Simulation summary

formula; symmetry; case; method; SCPH phonon free energy at room temperature using a machine-learned potential corrected to r2SCAN [meV atom⁻¹]; vibrational entropy at room temperature from SCPH with an r2SCAN-corrected machine-learning potential [J/(mol K)]; dynamical stabilization temperature (SCPH, r2SCAN-corrected potential) [K]; degree of anharmonicity σ at room temperature from SCPH with a machine-learned potential corrected to r2SCAN, neglecting zero-point vibrations
Sr3CaO4; Pm-3m; temperature: 300; self-consistent phonons (a learned potential corrected by r²SCAN, on DFT's structure as the potential relaxed it when warm); 5.0; 208.0; 0.0; 0.25
barium strontium oxide Ba3SrO4; Pm-3m; temperature: 300; self-consistent phonons (a learned potential corrected by r²SCAN, on DFT's structure as the potential relaxed it when warm); -25.0; 272.0; 60; 0.36